Computed values

Calculations on As1 Cu2 S3 (Cmc21, orthorhombic) with r²SCAN yield a cell volume V (24 atoms) of 472.3 Å³.

With MACE-MPA-0 (machine-learned potential), we obtain for LaBiRu2O6 (R3) a cell volume V (hexagonal axes) of 381.3 Å³ and a number of formula units Z of 3.

Calculations on Hf2ZnB2 (Cmmm) with r²SCAN yield a cell volume V (Z = 2) of 130.0 Å³ and a volume per atom of 13.00 Å³.

Calculations on Cd1 P1 Se3 (R-3, rhombohedral) with HSE06+D3(BJ) yield a cell volume V (hexagonal axes) of 702.8 Å³ and a number of atoms in the cell of 30.

Calculations on BaLa2ZnS5 (I4/mcm) with r²SCAN+rVV10 yield a cell volume V (36 atoms) of 863.3 Å³.

Calculations on Ni2SiO3(O2) (P-6m2) with r²SCAN+U yield a cell volume V of 74.48 Å³ and a number of formula units Z of 1.

Calculations on Br1 Mg2 P1 (R3m, rhombohedral) with PBE+D3 yield a cell volume V (hexagonal axes, 12 atoms) of 328.8 Å³ and a volume per atom of 27.40 Å³.

Calculations on Ag1 Cu1 Zn4 (F-43m, cubic) with r²SCAN yield a cell volume V (24 atoms) of 341.5 Å³.

Calculations on WTa3 (P4/mmm) with MACE-MPA-0 (machine-learned potential) yield a cell volume V (4 atoms) of 70.89 Å³.

With r²SCAN, we obtain for As1 Cu1 Ge1 Zr1 (P4/nmm, tetragonal) a cell volume V (Z = 2) of 133.2 Å³.

With PET-MAD-S 1.6 (machine-learned potential), we obtain for Al3 As2 P1 (Cmc21, orthorhombic) a cell volume V (Z = 4) of 531.2 Å³ and a volume per atom of 22.13 Å³.

Calculations on LaIn3 (Pm-3m) with PET-OMAD-S (machine-learned potential) yield a cell volume V of 103.9 Å³ and a number of formula units Z of 1.

Calculations on Ba3Pt2Sb3 (Cmcm) with r²SCAN+rVV10 yield a cell volume V (32 atoms) of 959.4 Å³ and a volume per atom of 29.98 Å³.

With PET-MAD-S 1.6 (machine-learned potential), we obtain for Ga1 N4 Sc3 (R-3m, rhombohedral) a cell volume V (hexagonal axes, 24 atoms) of 258.7 Å³.

Calculations on HfSnSi2O8 (I-4m2) with PBEsol yield a cell volume V (Z = 2) of 257.3 Å³.

Calculations on CaGa2 (I41/amd) with LDA yield a cell volume V (Z = 4) of 254.5 Å³.

Calculations on C12H20N10O6Zn (P-1) with r²SCAN+rVV10 yield a cell volume V of 453.7 Å³ and a number of atoms in the cell of 49.

Calculations on L12 TiNi3 (Pm-3m, cubic) with TM yield a cell volume V (Z = 1) of 45.30 Å³.

With PET-OMat-S (machine-learned potential), we obtain for nickel monoaluminide (R-3m, rhombohedral) a cell volume V (hexagonal axes, 6 atoms) of 75.33 Å³.

Calculations on Ac1 Bi1 O3 (P4/nmm, tetragonal) with r²SCAN+rVV10 yield a cell volume V of 175.5 Å³ and a number of formula units Z of 2.

With r²SCAN+D3(BJ), we obtain for C4F12P2 (P-1) (remark: doubtful) a cell volume V (Z = 1) of 241.2 Å³ and a volume per atom of 13.40 Å³.

With SG4, we obtain for Bi1 In1 Mg1 (F-43m, cubic) a cell volume V of 341.8 Å³ and a number of formula units Z of 4.

With GFN1-xTB (tight binding), we obtain for C5 Ge4 Sn1 (F222, orthorhombic) a cell volume V of 502.5 Å³ and a number of formula units Z of 4.

Calculations on P1 Se3 Te1 (R3m, rhombohedral) with r²SCAN+rVV10 yield a cell volume V (hexagonal axes) of 349.2 Å³ and a number of atoms in the cell of 15.